First-principles data

With r2SCAN, we obtain for Nb2O3 (R-3) a bulk modulus K of 155 GPa.
With r2SCAN+U, we obtain for brunogeierite (iron orthogermanate) a bulk modulus K of 186 GPa. Measurements on it find a bulk modulus of 196 GPa.
With HSE06, we obtain for Sc6BiAs2Se3 (C2/m) a bulk modulus K of 86 GPa.
With r2SCAN, we obtain for BaCaPt (P4/nmm) a bulk modulus K of 36 GPa.
With r2SCAN, we obtain for Ni4ZnAl (C2/m) a bulk modulus K of 188 GPa.
With SevenNet-l3i5 (machine-learned potential), we obtain for Co4Al4GaGe (P-3m1) (1 + 1 superlattice) a bulk modulus K of 155 GPa.
Calculations on ordered chalcopyrite zinc tin phosphide with r2SCAN yield a bulk modulus K of 74 GPa. Experiment gives ZnSnP2 (I-42d) a bulk modulus of 69.4 GPa (chalcopyrite, 298 K).
With PBEsol, we obtain for Sc3Zn (Pm-3m) a bulk modulus K of 64 GPa.
With r2SCAN+U, we obtain for double perovskite NiMnIn2O6 a bulk modulus K of 194 GPa.
Calculations on Sc4CuGa3 (R-3m) with r2SCAN yield a bulk modulus K of 88 GPa.
With PBEsol, we obtain for Ga4AlSb5 (Cm) (remark: doubtful: it relaxed to a cell whose proportions differ from the given one's by over 8%) a bulk modulus K of 52 GPa.
With r2SCAN, we obtain for ScMgSb (P4/nmm) a bulk modulus K of 56 GPa.
With PBEsol, we obtain for BST50 (BaSrTi2O6) (R3m) a bulk modulus K of 138 GPa.
Calculations on BeAlSiO4(OH) (P21/c) with optB88-vdW yield a bulk modulus K of 148 GPa. In experiments on BeAlSiO4(OH) (P21/c), the bulk modulus is 159 GPa (euclase, single crystal, isothermal, pressure derivative assumed 4, static compression).
Calculations on Ti6CuP2 (P-62m) with r2SCAN yield a bulk modulus K of 155 GPa.
With r2SCAN, we obtain for Mg3Rh4Cu (Pmmm) a bulk modulus K of 143 GPa.
Calculations on RuH3 (Pm-3m) (on the lattice of FeH3) with MACE-MPA-0 (machine-learned potential) yield a bulk modulus K of 528 GPa.
Calculations on V10Os (C2/m) with PBEsol yield a bulk modulus K of 220 GPa.
Calculations on HfRhSn (P-62c) with r2SCAN yield a bulk modulus K of 162 GPa.
Calculations on Ag5Sn (Amm2) with PET-MAD-S 1.6 (machine-learned potential) yield a bulk modulus K of 77 GPa.
With PET-MAD-S 1.6 (machine-learned potential), we obtain for Ra2Sr4NiPdO10 (C2/m) a bulk modulus K of 94 GPa.
With r2SCAN+U+rVV10, we obtain for Na2Ni(C5O5)2·6H2O (P-1) a bulk modulus K of 27 GPa.
With r2SCAN, we obtain for Li2CoPt6Ga3 (I4/mmm) a bulk modulus K of 179 GPa.
Calculations on TiV (Pm-3m) with r2SCAN (remark: not the ground state; doubtful) yield a bulk modulus K of 144 GPa.
Calculations on hcp thulium with rev-vdW-DF2 yield a bulk modulus K of 48 GPa. In experiments on Tm (P63/mmc), the bulk modulus is 45 GPa (293 K, adiabatic).
With r2SCAN, we obtain for GeSiO4 (Cmmm) a bulk modulus K of 281 GPa.
With r2SCAN+rVV10, we obtain for CaAgSb (Pnma) a bulk modulus K of 59 GPa.
Calculations on CuIn3 (P21/m) with r2SCAN yield a bulk modulus K of 54 GPa.
Calculations on Sc2Zr5O13 (R3) with PBEsol yield a bulk modulus K of 208 GPa.
Calculations on HfTi2Sn (Cmcm) with r2SCAN yield a bulk modulus K of 112 GPa.
Calculations on C12H26Br2N2O2 (P-1) with r2SCAN+rVV10 yield a bulk modulus K of 13 GPa.
Calculations on MoC (I41md) with r2SCAN yield a bulk modulus K of 367 GPa.